Simulation summary

DFT (r2SCAN) gives AgS2O6F2 (P2_1/c) a stiffness coefficient c11 of 22.1 GPa, a stiffness coefficient c12 of 15.4 GPa, a stiffness coefficient c13 of 13.7 GPa, a stiffness coefficient c22 of 22.6 GPa, a stiffness coefficient c23 of 15.9 GPa and a stiffness coefficient c33 of 25.4 GPa. DFT (r2SCAN) predicts that Pb4Ru4O13 (F-43m) has a maximum on-site magnetic moment of 1.06 μB, a saturation magnetisation μ_0M_s of 0.00 T, an absolute value of the spin polarization at EF of 0.00 % and an energy of the lowest non-ferromagnetic order relative to the ferromagnetic state of -130.9 meV per magnetic atom. DFT (r2SCAN) predicts that CeTi2O6 (C2/c) has a mean atoms-in-molecules (AIM) basin volume for Ce of 15.4 Å^3, a mean atoms-in-molecules (AIM) basin volume for Ti of 6.8 Å^3 and a mean atoms-in-molecules (AIM) basin volume for O of 12.8 Å^3. DFT (r2SCAN) gives Cs2LuF5 (C2/m) a mean phonon frequency ⟨ω⟩ for Cs atoms of 64 1/cm, a mean phonon frequency ⟨ω⟩ for Lu atoms of 135 1/cm and a mean phonon frequency ⟨ω⟩ for F atoms of 230 1/cm. r²SCAN+U gives orthorhombic DyNiO3 a mean net atomic charge of Dy from Bader analysis of 2.21 e, a mean net atomic charge of Ni from Bader analysis of 1.43 e and a mean net atomic charge of O from Bader analysis of -1.21 e. DFT (r2SCAN) gives ordered inverse spinel Zn2TiO4 a largest linear electro-optic coefficient of 0.29 pm/V, a maximum electro-optic figure of merit n³r of 3.07 pm/V and a max. EO figure of merit n³r/εr (εr parallel to the field) of 0.15 pm/V. hybrid DFT (HSE06) predicts that lithium replacing aluminum next to lithium replacing aluminum in wurtzite AlN (remark: the host may rearrange around Li_Al–Li_Al(0); Li_Al–Li_Al can rearrange into a lower defect; shallow levels aren't counted) has a q_max (most positive stable charge) of 0 e. DFT-PBEsol gives MgZnSi2As4 (I-4) a bulk elastic modulus of 68 GPa. DFT (r2SCAN) predicts that Sr3Mg6In5 (Immm) has a hyperbolic spectral bandwidth Δ(ħω) of 0.00 eV and an interband ε2 averaged over 800–2500 nm of 33. r²SCAN+U predicts that Cs4Mn2PdF12 (I4_1/amd) (remark: without LO-TO splitting) has a highest phonon wavenumber at q = 0 (without LO–TO splitting) of 627 1/cm. r²SCAN+rVV10 predicts that Tl3La2AcS6 (C2/m) has a 6d-projected electron count per Ac site in the occupied bands of 1.8, a 5f-projected electron count per Ac site in the occupied bands of 0.5, an Ac 5f-band center vs. VBM (occupied states) of -3.11 eV, a 3p-projected electron count per S site in the occupied bands of 4.7 and a S 3p-band center vs. VBM (occupied states) of -1.98 eV. vdW-DF2 gives Mn8Co (I4/mmm) (remark: not the ground state; doubtful) a calculated electronic band gap of 0.00 eV. sX-LDA gives BiAsSe3 (R3m) (at 1 GPa) an average volume per atom of 24.0 Å³/atom. DFT (r2SCAN) predicts that Nb2RuIr (P4/mmm) has a DOS at EF with SOC of 1.04 per eV per atom and a cohesion energy calculated with SO coupling of 6.68 eV atom⁻¹. DFT (r2SCAN) predicts that CuIn3 (P2_1/m) has a DOS(EF) of 0.39 per eV per atom. DFT (r2SCAN) predicts that Ca4InGe4 (C2/c) has a stiffness coefficient c11 of 98.6 GPa, a stiffness coefficient c12 of 27.8 GPa, a stiffness coefficient c13 of 24.8 GPa, a stiffness coefficient c22 of 102 GPa, a stiffness coefficient c23 of 25.7 GPa and a stiffness coefficient c33 of 101 GPa. r²SCAN+rVV10 gives InAlS2 (C2/m) an average on-site IFC (In) of 30 N/m, an average on-site IFC (Al) of 205 N/m and an average on-site IFC (S) of 133 N/m. DFT (r2SCAN) predicts that Ba2Pd2Cu (Immm) has a magnitude of the Pd quadrupole coupling constant of 205 MHz, a highest Pd NQR frequency of 57.0 MHz, a Cu-site Vzz of -6.44 ×10²¹ V/m², an electric field gradient asymmetry η at the copper nucleus of 0.69, a magnitude of the Cu quadrupole coupling constant of 34.3 MHz and a highest Cu NQR frequency of 18.4 MHz. AM05 predicts that FrRbAg2Te2 (P-3m1) has a formation enthalpy of -0.59 eV atom⁻¹. DFT (r2SCAN) gives FeCo2Al4 (I4/mmm) a worst-axis ρ0λ of 32.5 ×10⁻¹⁶ Ω m² and a current spin polarization of -47 %. DFT-PBEsol predicts that TiMo2NbC4 (Pmm2) has a density of states within about 0.2 eV of the Fermi energy of 0.420 states/eV per atom, a Voigt–Reuss–Hill shear modulus of 201.7 GPa, a Hill Young's modulus EH of 502.2 GPa, a ν (Hill average) of 0.245, a polycrystalline longitudinal elastic wave velocity vl of 8.812 km s⁻¹ and a transverse sound velocity vt of the polycrystalline aggregate of 5.122 km s⁻¹. r²SCAN + spin-orbit coupling predicts that holes in SrAl2(PO4)2F2 (P212121) (remark: The holes are so heavy that they may hop rather than move in bands, which the calculation assumes) has a Seebeck coefficient at 600 K and a carrier concentration of 1e+18 cm⁻³ of 809 uV/K, a Seebeck coefficient at 600 K and a carrier concentration of 1e+19 cm⁻³ of 611 uV/K, a Seebeck coefficient at 600 K and a carrier concentration of 1e+20 cm⁻³ of 413 uV/K and a Seebeck coefficient at 600 K and a carrier concentration of 1e+21 cm⁻³ of 216 uV/K. PET-MAD-S 1.6 (machine-learned potential) predicts that Ga2GeSe (I-42d) has a formation enthalpy of -0.34 eV atom⁻¹. hybrid DFT (HSE06) gives B6As (Pmna) a calculated electronic band gap of 1.66 eV. In experiments on B6As (R-3m), the band gap is 3.2 eV. r²SCAN+rVV10 predicts that BaSrAs2 (P-62m) (at 300 K) has a lattice component of thermal conductivity (κl) of 1.8 W/(m K), a κ_lat without phonon-isotope scattering of 1.8 W/(m K), a lattice thermal conductivity of a polycrystal with 100 nm grains of 1.3 W/(m K), a phononic thermal diffusivity of 1.5 mm²/s, an isochoric volumetric heat capacity of 1.21 MJ/(m³ K) and a heat-capacity-weighted anharmonic phonon linewidth as a percentage of frequency of 2.3. DFT (r2SCAN) gives Ba2CoPdN (P4/mmm) an absorption cross section per unit volume of a small sphere in water from 400 to 700 nm of 17 μm²/μm³ and an absorption cross section per unit volume of a small sphere in water from 700 to 1350 nm of 4.8 μm²/μm³. hybrid DFT (HSE06) gives a hydrogen interstitial next to an oxygen vacancy in HfO2 (Pca2_1) (remark: the atom fills the vacancy) a (+/3+) CTL above the VBM of 2.39 eV, a (+/3+) CTL below the CBM of 3.70 eV, a (-/+) CTL above the VBM of 5.04 eV and a (-/+) CTL below the CBM of 1.04 eV. r²SCAN+rVV10 with HSE06 band edges gives P6322 Ni3N(0001) on P63/mmc BN(0001) (remark: this method failed a lab check: a barrier's change between two metals on one substrate) an n-SBH of 3.16 eV and a p-SBH of 2.35 eV. hybrid DFT (HSE06) gives a random alloy of Sn0.619Ge0.381O2 (P42/mnm) a calculated band gap in the presence of spin-orbit coupling of 2.94 eV and a calculated bowing parameter b of the energy gap of 1.03 eV. DFT (r2SCAN) predicts that ZrTiPdCu (P4mm) has a DOS(EF) of 0.52 per eV per atom. r²SCAN+rVV10 predicts that Ag3TeSe2 (P21/m) has an absorption cross section per unit volume of a small sphere in water from 400 to 700 nm of 12 μm²/μm³ and an absorption cross section per unit volume of a small sphere in water from 700 to 1350 nm of 15 μm²/μm³. r²SCAN+rVV10 shifted to the HSE06 gap gives C4H7N7O4 (P-1) a refractive index at 589 nm at 24° to the c axis of 1.60, a refractive index at 589 nm in a direction 44° from the a axis of 1.92 and a n(589 nm) at 48° from the b axis of 2.04.